Crystal; Space group; Method; Remark; Result
cubic MoNi3; Pm-3n, cubic; PET-OMAD-S (machine-learned potential); -; "elastic stiffness constant C11 447.2 GPa; elastic stiffness constant C12 133.6 GPa; elastic stiffness constant C44 -14.18 GPa"
trigonal AlH6KOs; P312, trigonal; MACE-MPA-0 (machine-learned potential); -; "elastic stiffness constant C11 143.0 GPa; elastic stiffness constant C12 54.85 GPa; elastic stiffness constant C13 17.42 GPa; elastic stiffness constant C33 41.54 GPa; elastic stiffness constant C44 0.20 GPa"
trigonal AuCo9Sn2; P-3m1, trigonal; MACE-MPA-0 (machine-learned potential); -; "elastic stiffness constant C11 265.8 GPa; elastic stiffness constant C12 152.2 GPa; elastic stiffness constant C13 129.8 GPa; elastic stiffness constant C33 276.5 GPa; elastic stiffness constant C44 27.73 GPa"
tetragonal P4Pb2SiSn; I-4, tetragonal; PET-OMat-S (machine-learned potential); doubtful: the cell is unstable against strain in DFT; "elastic stiffness constant C11 105.8 GPa; elastic stiffness constant C12 55.01 GPa; elastic stiffness constant C13 26.43 GPa; elastic stiffness constant C33 51.89 GPa; elastic stiffness constant C44 18.35 GPa"